Simulation summary

r²SCAN+rVV10 predicts that C₂₀H₂₈N₄NiO₁₄ [No. 2] has a hole mass (along [110]) of 1.3 m_e.
r²SCAN+rVV10 gives TiKCsS₃ [No. 15] a hole mass (at 15° from c) of 0.60 m_e and a hole mass (at 15° from the normal to the bc plane) of 1.2 m_e.
DFT-r2SCAN predicts that Zn₂BiLi₃O₆ [No. 12] has a hole mass (along b) of 2.4 m_e, a hole mass (at 15° from [101]) of 2.9 m_e and a hole mass (at 14° from [10−1]) of 4.8 m_e.
r²SCAN+U gives CoCd₂BaF₈ [No. 10] a hole mass (at 4° from c) of 11 m_e and a hole mass (along b) of 16 m_e.
r²SCAN+rVV10 gives lithium tin trichloride (LiSnCl₃) [No. 161] a hole mass (in the ab plane) of 8.6 m_e and a hole mass (along c) of 4.9 m_e.
r²SCAN+rVV10 predicts that C13H16O3Si [Cc] has a hole mass (at 3° from a) of 13 m_e, a hole mass (at 3° from the normal to the ab plane) of 35 m_e and a hole mass (along b) of 45 m_e.
r²SCAN+rVV10 predicts that Re₂PCl₁₃ [No. 11] has a hole mass (along b) of 6.8 m_e and a hole mass (along a) of 12 m_e.
r²SCAN+rVV10 gives GdSBr [No. 14] a hole mass (along c) of 0.35 m_e and a hole mass (along b) of 6.4 m_e.
r²SCAN+rVV10 gives InYLi₂Br₆ [No. 146] a hole mass (in the ab plane) of 3.9 m_e and a hole mass (along c) of 2.6 m_e.
DFT-r2SCAN gives aluminum vanadate (AlVO₄) [No. 20] a hole mass (along c) of 2.0 m_e, a hole mass (along b) of 2.2 m_e and a hole mass (along a) of 2.2 m_e.
r²SCAN+U+rVV10 predicts that CrLiK₂Br₆ [No. 164] has a hole mass (in the ab plane) of 1.1 m_e and a hole mass (along c) of 2.4 m_e.
DFT-r2SCAN predicts that NpCdErO₆ [No. 102] has a hole mass (in the ab plane) of 4.0 m_e and a hole mass (along c) of 4.3 m_e.
DFT-r2SCAN predicts that PbFCl-type NdSF has a hole mass (in the ab plane) of 0.46 m_e and a hole mass (along c) of 5.7 m_e.
r²SCAN+U gives V₂PdNiO₈ [No. 164] a hole mass (in the ab plane) of 1.8 m_e and a hole mass (along c) of 2.7 m_e.
r²SCAN+rVV10 gives MgBi [P212121] a hole mass (along b) of 0.27 m_e, a hole mass (along a) of 0.40 m_e and a hole mass (along c) of 0.88 m_e.
DFT-r2SCAN gives Sc₂YK₃S₆ [No. 12] a hole mass (along a) of 0.58 m_e, a hole mass (along b) of 0.58 m_e and a hole mass (normal to the ab plane) of 4.7 m_e.
DFT-r2SCAN predicts that Na2PuO4 [Pbam] has a hole mass (along c) of 0.96 m_e and a hole mass (along a) of 29 m_e.
r²SCAN+rVV10 predicts that C₁₆H₁₂CdN₁₀O₆ [No. 2] has a hole mass (at 10° from a) of 5.5 m_e and a hole mass (at 4° from [01−1]) of 14 m_e.
r²SCAN+rVV10 predicts that C₁₆H₃₀Si₂ [No. 2] has a hole mass (at 19° from [1−1−1]) of 3.1 m_e, a hole mass (at 14° from [01−1]) of 6.1 m_e and a hole mass (at 20° from [101]) of 19 m_e.
DFT-r2SCAN predicts that Cs2RhAgH6 [P-3m1] has a hole mass (in the ab plane) of 5.3 m_e and a hole mass (along c) of 1.1 m_e.
r²SCAN+rVV10 gives Pu₂Br₃F₂ [No. 12] a hole mass (at 19° from [101]) of 16 m_e.
DFT-r2SCAN predicts that moëloite (Pb₆Sb₆S₁₇) has a hole mass (along c) of 2.9 m_e and a hole mass (along a) of 4.2 m_e.
r²SCAN+rVV10 gives BaAl2S4 [P4/nbm] a hole mass (in the ab plane) of 1.4 m_e and a hole mass (along c) of 1.9 m_e.
r²SCAN+rVV10 gives IrTe6Cl3 [R-3c] a hole mass (in the ab plane) of 0.63 m_e and a hole mass (along c) of 0.93 m_e.